Simulation summary

At the r2SCAN+rVV10 level, a (221) slab of Sr2ZnGe2O7 [P-42_1m] shows a specific surface energy of 1.20 J m-2.